First-principles data

[DFT-PBEsol] RbCN (space group R3m, #160): conventional cell volume (hexagonal axes) = 190.5 Å³, number of formula units Z = 3, volume per atom = 21.16 Å³
[optB86b-vdW] δ-WN (space group P-6m2): volume of the unit cell = 20.47 Å³, number of formula units Z = 1